{"formula": "Fe–Nb–Si metallic glass (73 at.% Fe, 10 at.% Nb and 17 at.% Si)", "xc": "r2SCAN", "remark": "a learned potential made the glass; this method failed its lab check", "vibrational thermal conductivity at 300 K [W/(m K)]": 0.83}
{"formula": "monoclinic Mn3O2F4", "sg": "P21/c", "xc": "r2SCAN+U", "site moments (O) [μB]": -0.08}